We ran DFT-HSE06 on Na2Co3O6 in C2/m and found that its magnitude of the largest Co magnetic moment within atomic spheres is 1.05 μB. When NaScPb2O6 in R3 (-0.5% biaxial strain in the (10-10) plane) is calculated with DFT-r2SCAN, the lowest optical-branch frequency at the BZ center (negative for an imaginary mode) is 124.8 cm^-1, the direction-averaged optical dielectric constant is 5.587 and the polarization-averaged long-wavelength refractive index is 2.364. We ran r2SCAN+rVV10 on Sr2CoIr in R3m and found that its mean Bader basin volume V_Bader of Sr is 34.6 Å³, its mean Bader basin volume V_Bader of Co is 19.1 Å³ and its mean Bader basin volume V_Bader of Ir is 32.2 Å³. We ran DFT-r2SCAN on CaPtGe in Pnma and found that its spectral width of the hyperbolic regime is 0.00 eV and its average interband contribution to Im(ε) in the 800–2500 nm range is 32. We ran r2SCAN+rVV10 on monoclinic rubidium molybdenum selenide Rb₂MoSe₃ in C2/m, no. 12 and found that its energy above the convex hull is 42 meV/atom, its cohesive energy (E_coh) is 3.62 eV per atom and its mass per unit volume is 4.10 g/cm3. When the 237Np Mössbauer spectrum of AgBi2NpO8 in P-1 is calculated with DFT-r2SCAN, the Np Mössbauer isomer shift with respect to NpAl₂ is -75 mm/s. We ran DFT-r2SCAN on the (001) surface of MoO2 in Pnma and found that its specific surface energy is 1.63 J/m². We ran HSE06 + spin-orbit coupling on n-type carriers in wurtz-stannite Ag₂CdSnS₄ and found that its S at carrier concentration 1e+18 cm⁻³ and T = 300 K is -270 μV/K, its S at carrier concentration 1e+19 cm⁻³ and T = 300 K is -105 μV/K and its S at carrier concentration 1e+20 cm⁻³ and T = 300 K is -28 μV/K. We ran r2SCAN+rVV10 on rhombohedral CsLiUP₂S₈ in R-3c, no. 167 and found that its shortest P–S bond length is 2.03 Å, its shortest Li–S bond length is 2.57 Å, its shortest U–S bond length is 2.76 Å and its shortest Cs–S bond length is 3.47 Å. We ran DFT-r2SCAN on rhombohedral CsPaSc₂As₂Te₂ in R-3m, no. 166 and found that its cell volume per atom is 28.6 Å³/atom. We ran AFQMC on cohesion (with the RPA's size correction) on rhombohedral AlSiTe₃ in R-3, no. 148 and found that its E_coh (AFQMC) is 3.45 eV per atom and its fraction of the cohesive energy due to electron correlation is 50 %. We ran DFT-HSE06 on hexagonal cesium gold oxide Cs₃AuO in P6₃/mmc, no. 194 and found that its high-frequency dielectric constant is 4.05, its optical index n is 2.01, its optical birefringence is 0.046, its normal-incidence reflectivity from ε_∞ is 0.113 and its electronic polarizability is 21.4 Å³ per formula unit. We ran DFT-r2SCAN on monoclinic Zr₅CS₅ in C2/m, no. 12 and found that its stiffness coefficient c11 is 200 GPa, its stiffness coefficient c12 is 34.7 GPa, its stiffness coefficient c13 is 59.4 GPa, its stiffness coefficient c22 is 301 GPa, its stiffness coefficient c23 is 35.4 GPa and its stiffness coefficient c33 is 204 GPa. When tetragonal Fe-Pt-Cu compound Fe₂PtCu in P4/mmm, no. 123 is calculated with r2SCAN + spin-orbit coupling, the Pt orbital magnetic moment (spin quantization axis along c) is 0.081 μB and the m_L(Pt) with spins along the a direction is 0.083 μB. When Hf2GeSi in Amm2 is calculated with DFT-r2SCAN, the E_form is -0.75 eV per atom. We ran r2SCAN shifted to the HSE06 gap + spin-orbit coupling on tetragonal cesium potassium lead chloride CsKPbCl₄ in I4mm, no. 107 and found that its theoretical absorption edge offset above E_g is 0.01 eV, its direct absorption onset at α = 10 μm⁻¹ is 3.89 eV, its α_dir(589 nm) is 0.00 per μm and its ideal solar cell efficiency for a 0.5 μm thick absorber with direct absorption only is 11.4 %.